Simulation summary

Y3NiGe3 (C2/m) / r2SCAN / volume of the unit cell 577.4 Å³ / number of formula units Z 4 / volume per atom 20.62 Å³
Ag2SiSe3 (P2_1/c, no. 14) / PBEsol / unit cell volume 558.5 Å³ / number of formula units Z 4
NaLiAl2Se4 (I-4) / rSCAN / cell volume V 399.2 Å³ / number of formula units Z 2
V2CSi (R-3m, no. 166) / PBE / unit cell volume (hexagonal axes) 139.5 Å³ / number of formula units Z 3
Rb2AsOF5 (I4mm, no. 107) / PBEsol / volume of the conventional unit cell 315.9 Å³ / number of formula units Z 2
Ca2SeTe (R3m, no. 160) / PBEsol / conventional cell volume (hexagonal axes) 341.3 Å³ / number of formula units Z 3
AlLaSrSiO6 (F-43m, no. 216) / r2SCAN / volume of the conventional unit cell 414.8 Å³ / number of atoms in the cell 40
CdMgSi2As4 (I-4, no. 82) / PBEsol+D3 / unit cell volume 370.1 Å³ / number of formula units Z 2 / volume per atom 23.13 Å³
GaP (R-3m, no. 166) / r2SCAN / unit cell volume (hexagonal axes, Z = 6) 247.7 Å³
WTa2Si6 (C222, no. 21) / r2SCAN / unit cell volume 252.5 Å³ / number of atoms in the cell 18 / volume per atom 14.03 Å³
SnGe (Cm) / optB86b-vdW / unit cell volume 224.6 Å³ / number of formula units Z 4
Cu2RuO4 (Imma) / r2SCAN / cell volume V 303.2 Å³ / number of atoms in the cell 28
Ag2Pb2CTe (P-6m2, no. 187) / PET-OMat-S (machine-learned potential) / unit cell volume 149.1 Å³ / number of atoms in the cell 6 / volume per atom 24.85 Å³
Si2GeC (P-4m2, no. 115) / LDA / unit cell volume (4 atoms) 58.11 Å³
Nb5Se2 (I4/mmm, no. 139) / vdW-DF3-opt2 / conventional cell volume (14 atoms) 261.2 Å³
HfSBr (R3m, no. 160) / r²SCAN+rVV10 / unit-cell volume (hexagonal axes) 208.9 Å³ / number of formula units Z 3
Sn2Zn2P3Sb (C2, no. 5) / r2SCAN / unit cell volume 393.5 Å³ / number of formula units Z 2
NiTcF6 (I4/m) / r²SCAN+U / unit cell volume 229.4 Å³ / number of formula units Z 2
SnIrSr2N (P4/mmm, no. 123) / r2SCAN / volume of the unit cell (Z = 1) 119.8 Å³ / volume per atom 23.96 Å³
In3GaTeSe3 (P3m1) / PET-MAD-S 1.6+D3(BJ) (machine-learned potential) / volume of the conventional unit cell 237.1 Å³ / number of formula units Z 1
PuLi2F6 (P-31m, no. 162) / r2SCAN / unit cell volume 106.7 Å³ / number of atoms in the cell 9
ZrHfGeSi (P4/mmm, no. 123) / LDA / unit cell volume 74.95 Å³ / number of formula units Z 1 / volume per atom 18.74 Å³
ZnMnSe2O8 (I-4m2, no. 119) / r²SCAN+U / unit-cell volume (24 atoms) 284.2 Å³ / volume per atom 11.84 Å³
ZnCdTe2 (R3m, no. 160) / PBEsol / unit cell volume (hexagonal axes) 369.0 Å³ / number of formula units Z 3 / volume per atom 30.75 Å³
VO5As (P4/n, no. 85) / r2SCAN / volume of the conventional unit cell 167.3 Å³ / number of formula units Z 2
BaAgTeF (P4/nmm) / LDA / cell volume 183.9 Å³ / number of atoms in the cell 8 / volume per atom 22.98 Å³
Ga3Ni4Ba2Ge (P-4m2, no. 115) / r2SCAN / cell volume 199.8 Å³ / number of formula units Z 1
SnSrTeO6 (P312, no. 149) / PBEsol / volume of the unit cell 131.2 Å³ / number of formula units Z 1 / volume per atom 14.58 Å³
ZrLa3P5 (P6_3/mcm, no. 193) / r2SCAN / unit cell volume (18 atoms) 404.6 Å³
WMg3O6 (P2_1/c, no. 14) / r2SCAN / volume of the conventional unit cell (20 atoms) 204.0 Å³ / volume per atom 10.20 Å³
Ag2Zn3In3 (R32) / LDA / cell volume (hexagonal axes, 24 atoms) 426.8 Å³
CdSeO3 (Pnma) / PBEsol / unit cell volume 268.4 Å³ / number of atoms in the cell 20 / volume per atom 13.42 Å³